DFT results

formula; symmetry; case; functional; remark; result
rhombohedral Ca4Se3; R-3m; -; r2SCAN+rVV10; -; total magnetic moment per atom 0.0 Bohr magnetons per atom
Sc4In3Se; Cmmm; on the lattice of Sc4In3Te; DFT (r2SCAN); -; "average distance from each atom to its closest neighbor 2.852 Å; average of the 6 shortest interatomic distances from the Se site 2.747 Å"
wurtzite gallium mononitride; -; Al_Ga–Mn_Ga; DFT (r2SCAN); -; "trap level E_t − E_v (2+/+) 0.31 eV; trap level E_t − E_v (+/0) 0.80 eV; trap level E_t − E_v (0/-) 1.42 eV"
trigonal Na14Cd2O9; P-3; point defect Co_Cd; r2SCAN with HSE06 band edges; -; "number of unpaired spins in charge state +2 5; number of unpaired spins in charge state +1 4; number of unpaired spins in charge state 0 3"
trigonal ordered Cd0.25Zn0.75O; P3m1; point defect Li_Zn; r2SCAN, against HSE06's band edges; -; "depth of the defect's deepest level from the nearer band edge 0.17 eV; acceptor ionization energy ΔE_A from the valence band edge 0.17 eV"
cubic URhSb; F-43m; -; DFT (r2SCAN); -; calculated E_g 0.0 eV
tetragonal Ru2RhNi2Al5; P4mm; -; vdW-DF-C09; doubtful: it includes the strain energy of another functional's geometry; formation energy per atom -0.7 eV per atom
triclinic MnTiNbSe4; P1; -; DFT (r2SCAN); -; "Mn 3d partial density of states at the Fermi level per eV per Mn atom 0.041; Ti 3d partial density of states at the Fermi level per eV per Ti atom 0.35; Nb 4d partial density of states at the Fermi level per eV per Nb atom 0.36; Se 4p partial density of states at the Fermi level per eV per Se atom 0.036"